First-principles data

r2SCAN shifted to the HSE06 gap predicts that BiLiRb<sub>2</sub>F<sub>6</sub> (Fm-3m) has a direct absorption onset at α = 10 μm⁻¹ of 6.75 eV, a direct-transition absorption coefficient α(589 nm) of 0.00 per μm and an ideal PCE at 0.5 μm absorber thickness (direct transitions only) of 0.0 %.
r2SCAN shifted to the HSE06 gap predicts that Rb<sub>6</sub>O<sub>5</sub>PCl (F-43m) has a direct absorption onset at α = 10 μm⁻¹ of 3.98 eV, a direct-transition absorption coefficient α(589 nm) of 0.00 per μm and an ideal PCE at 0.5 μm absorber thickness (direct transitions only) of 3.2 %.
r2SCAN+rVV10 shifted to the HSE06 gap predicts that Re<sub>2</sub>OF<sub>8</sub> (C2/m) has a direct absorption onset at α = 10 μm⁻¹ of 1.04 eV and an ideal PCE at 0.5 μm absorber thickness (direct transitions only) of 27.7 %.
r2SCAN+rVV10 shifted to the HSE06 gap gives MgRb<sub>2</sub>GeCl<sub>6</sub> (Fm-3m) a direct absorption onset at α = 10 μm⁻¹ of 4.46 eV, a direct-transition absorption coefficient α(589 nm) of 0.00 per μm and an ideal PCE at 0.5 μm absorber thickness (direct transitions only) of 0.0 %.
r2SCAN shifted to the HSE06 gap gives Zn<sub>2</sub>Cd<sub>2</sub>SF<sub>6</sub> (Fd-3m) a direct absorption onset at α = 10 μm⁻¹ of 6.51 eV, a direct-transition absorption coefficient α(589 nm) of 0.00 per μm and an ideal PCE at 0.5 μm absorber thickness (direct transitions only) of 0.0 %.
r2SCAN shifted to the HSE06 gap gives TcOF3 (P212121) a direct absorption onset at α = 10 μm⁻¹ of 1.65 eV and an ideal PCE at 0.5 μm absorber thickness (direct transitions only) of 30.7 %.